Compound & Theory & Remark & Result \\
\hline
I4/mcm CuAl2(101) on Pnma Ca2Ge(100) & r2SCAN+rVV10 & this method failed a lab check: work of separation & work of separation 1.36 J/m² \\
rhombohedral MoB$_2$ (10$\bar{1}$4)/β-SiB$_3$ (110) interface & r2SCAN+rVV10 & this method failed a lab check: work of separation & work of separation 3.06 J/m² \\
Fm-3m Rh(100) on Pa-3 CoS2(100) & r2SCAN+rVV10 & - & work of separation 2.60 J/m²; shortest distance across 2.24 Å; contact potential 0.39 eV \\
PtSi (111) covered by Ir (001) & r2SCAN+rVV10 & this method failed its lab check & work of separation 4.24 J/m²; work of adhesion (at most twice the metal's surface energy) 4.24 J/m²; contact angle 79 degrees \\
Fddd Sc2Se3(001) on P42/nmc Zn3P2(100) & r2SCAN+rVV10 & - & work of separation 1.20 J/m²; shortest distance across 2.44 Å; interface dipole -0.44 eV \\
tetragonal Co$_2$B (211)/hexagonal ZrB$_2$ (0001) interface & r2SCAN+rVV10 & - & work of separation 5.18 J/m²; shortest distance across 2.37 Å; contact potential 0.29 eV \\
tetragonal BaTiO$_3$ (110)/rhombohedral SrCN$_2$ (01$\bar{1}$2) interface & r2SCAN+rVV10 & - & work of separation 1.42 J/m²; shortest distance across 2.23 Å \\
CsCl-type YbPd (110)/cubic Cu$_3$TaSe$_4$ (110) interface & r2SCAN+rVV10 & this method failed a lab check: work of separation & work of separation 1.40 J/m² \\
Im-3m Cs(100) on Pm-3m ThRh3(100) & r2SCAN+rVV10 & - & work of separation 1.49 J/m²; shortest distance across 3.22 Å; contact potential -2.86 eV \\
rutile-type CoF$_2$ (100)/SnSe (100) (Pnma) interface & r2SCAN+rVV10 & - & work of separation 0.26 J/m²; shortest distance across 2.88 Å; interface dipole 0.09 eV \\
R-3m NaRhO2(0001) on P4/ncc Sr3SiO5(110) & r2SCAN+rVV10 & - & work of separation 1.26 J/m²; shortest distance across 2.17 Å; interface dipole -1.16 eV \\
tetragonal zirconia-structured HfO$_2$ (001) covered by Al (001) & r2SCAN+rVV10 & this method failed its lab check & work of separation 1.12 J/m²; work of adhesion (at most twice the metal's surface energy) 1.12 J/m²; contact angle 94 degrees \\
cubic Nb$_3$Ge (110)/cubic PbSe (110) interface & r2SCAN+rVV10 & this method failed a lab check: work of separation & work of separation 2.65 J/m² \\
trigonal Li$_2$ZrF$_6$ (10$\bar{1}$0)/orthorhombic GeF$_2$ (011) interface, lattice match 2 & r2SCAN+rVV10 & - & work of separation 0.360 J/m²; shortest distance across 2.00 Å; interface dipole -0.0991 eV \\
fcc Rh(111)/cubic Rb₂PtCl₆(111) & r2SCAN+rVV10 & this method failed a lab check: work of separation & work of separation 0.877 J/m² \\
Tl(0001) on N-ended TaN(10−12) (tungsten carbide structure) & r2SCAN+rVV10 & - & work of separation 0.950 J/m²; work of adhesion (at most twice the metal's surface energy) 0.938 J/m²; contact angle 0 degrees; spacing 2.09 Å \\